DFT results

Co3Al intermetallic (space group Fm-3m, no. 225) by HSE → volume of the conventional unit cell (Z = 4) 191.2 Å³, volume per atom 11.95 Å³
WNi3Ga2 intermetallic (space group P4/mmm, no. 123) by HSE → volume of the conventional unit cell 73.56 Å³, number of formula units Z 1, volume per atom 12.26 Å³
KSnF3 (potassium tin fluoride) (space group P21/m, no. 11) by LDA → unit-cell volume (Z = 2) 180.2 Å³
YZrGe (space group P4/nmm) by vdW-DF-cx → volume of the conventional unit cell (6 atoms) 134.8 Å³
PbSe (lead selenide) (space group Cmcm, no. 63) by rev-vdW-DF2 → unit cell volume 229.4 Å³, number of formula units Z 4, volume per atom 28.68 Å³
Ru2CoNiAl4 intermetallic (space group R-3m, no. 166) by GGA-PBEsol → cell volume (hexagonal axes, 24 atoms) 296.1 Å³, volume per atom 12.34 Å³
LiCuNi8Co8Ga6O32 (space group P-4m2, no. 115) by r²SCAN → unit cell volume (Z = 1) 533.1 Å³, volume per atom 9.520 Å³
Pb2ScBiO6 (lead scandium bismuth oxide) (space group Fm-3m, no. 225) by LDA → conventional cell volume (Z = 4) 556.0 Å³
VTa intermetallic (space group P-3m1, no. 164) by GGA-PBEsol → cell volume V 63.36 Å³, number of formula units Z 2, volume per atom 15.84 Å³
Ta2WMo (space group P4/mmm) by PET-MAD-S 1.6 (machine-learned potential) → cell volume (4 atoms) 67.32 Å³
Sr2HfZr2O8 (strontium hafnium zirconium oxide) (space group C2/m, no. 12) by GGA-PBEsol → cell volume 391.3 Å³, number of atoms in the cell 26
LaAgSe2 (lanthanum silver selenide) (space group P21/c, no. 14) by r²SCAN → unit cell volume 407.2 Å³, number of formula units Z 4, volume per atom 25.45 Å³
TiTaO4 (titanium tantalum oxide) (space group P21, no. 4) by SCAN → cell volume 124.1 Å³, number of formula units Z 2
C18H16N2O2 (space group Pnc2) by r2SCAN+rVV10 → cell volume 664.2 Å³, number of atoms in the cell 76, volume per atom 8.740 Å³
MgSnO3 (magnesium tin oxide) (space group R32, no. 155) by SevenNet-0 (machine-learned potential) → volume of the unit cell (hexagonal axes, 30 atoms) 351.5 Å³
YNiZn4 intermetallic (space group Cccm, no. 66) by r²SCAN → volume of the conventional unit cell (24 atoms) 379.0 Å³, volume per atom 15.79 Å³